| compound | space group | theory | remark | result |
|---|---|---|---|---|
| SnTi2O6 | P42/mnm | r2SCAN meta-GGA | - | unit cell volume 197.3 Å³; number of formula units Z 2; volume per atom 10.96 Å³ |
| tetragonal lead titanium oxide | - | DFT (PBEsol) | - | unit cell volume 63.50 Å³; number of formula units Z 1 |
| Au2NdSi2 | I4/mmm | DFT (PBEsol) | not the ground state | cell volume 185.4 Å³; number of atoms in the cell 10 |
| tetragonal YOCl | P4/nmm | vdW-DF3-opt2 | - | unit cell volume (6 atoms) 100.0 Å³ |
| Al4Au5PtCa2 | Cmmm | DFT (PBEsol) | - | volume of the unit cell 451.2 Å³; number of atoms in the cell 24 |
| Al2La2Ge | Cmcm | DFT (PBEsol) | - | cell volume V 498.6 Å³; number of formula units Z 4 |
| CdZn3Te4 | Pmm2 | Stillinger-Weber (force field) | - | unit cell volume 237.6 Å³; number of atoms in the cell 8 |
| Y8C5 | C2/m | r2SCAN meta-GGA | - | unit cell volume (Z = 2) 543.7 Å³ |
| RbFeO4(CO)2 | P-421m | r2SCAN meta-GGA | - | unit cell volume (Z = 2) 370.2 Å³ |
| Li4SO | P4/mmm | AM05 | - | volume of the unit cell (6 atoms) 69.60 Å³ |
| GaIn2As3 | I-4m2 | PBEsol+D3 | - | volume of the unit cell 316.7 Å³; number of atoms in the cell 12 |
| Zn2Be2TeS3 | Cm | PET-OMat-S (machine-learned potential) | - | volume of the unit cell 309.9 Å³; number of formula units Z 2; volume per atom 19.37 Å³ |
| HfAsP | P4/nmm | DFT (PBEsol) | - | unit cell volume 101.7 Å³; number of formula units Z 2 |
| Zn6Mg5Sr3 | Immm | r2SCAN meta-GGA | - | cell volume (28 atoms) 664.7 Å³ |
| Al12NbTa2Ti | Pmmm | PET-MAD-S 1.6 (machine-learned potential) | - | unit-cell volume 250.3 Å³; number of atoms in the cell 16; volume per atom 15.65 Å³ |
| Rh3IrSr2 | R-3m | PET-OMAD-S (machine-learned potential) | - | volume of the unit cell (hexagonal axes, Z = 3) 331.7 Å³ |
| copper zinc tin sulfide | Ama2 | r2SCAN meta-GGA | - | cell volume V (Z = 4) 639.5 Å³ |
| Sc3CuAl2 | P4/mmm | HSE06 hybrid DFT | - | unit-cell volume (Z = 1) 112.6 Å³; volume per atom 18.77 Å³ |
| Tb3AlBr3 | Pm-3m | r2SCAN+rVV10 | - | cell volume V 195.5 Å³; number of formula units Z 1 |
| Sr2TeI2 | R-3m | DFT-LDA | - | conventional cell volume (hexagonal axes, 15 atoms) 579.6 Å³ |
| cobalt gallate | P4122 | r2SCAN+U | - | unit cell volume 287.3 Å³; number of atoms in the cell 28; volume per atom 10.26 Å³ |
| TlNa2AsSe4 | I-42m | DFT-LDA | - | volume of the conventional unit cell (16 atoms) 427.1 Å³ |
| Pb5SnS3Te3 | Cm | DFT (PBEsol) | - | unit cell volume (24 atoms) 701.8 Å³ |
| Hf5ZrN6 | P2/m | PET-OMat-S (machine-learned potential) | - | unit-cell volume 140.8 Å³; number of atoms in the cell 12; volume per atom 11.73 Å³ |